Formula  Symmetry  System  Method  Electronic heat capacity coefficient γ [mJ/(mol K²)]
NdFe2Si2  I4/mmm  -  PBEsol+DMFT  11.255
Sc2TiZn6  P6/mmm  -  PBEsol+DMFT  25.596
Co1 Cu3  Cmmm, no. 65  -  PBEsol+DMFT  30.840
pyrite-type PdSe$_2$  -  -  PBEsol+DMFT  5.088
O6 Ru2 Sr1  P$\bar{3}$1m, no. 162  -  PBEsol+DMFT  9.441
Co1 Ir1 Y2  P4/mmm, no. 123  -  PBEsol+DMFT  13.056
Ag1 Ga1 Ti1  P6$_3$/mmc, no. 194  -  PBEsol+DMFT  10.677
B19 TiAu  Pmma, no. 51  (001) biaxial strain, ε = +1.5%  PBEsol+DMFT  16.320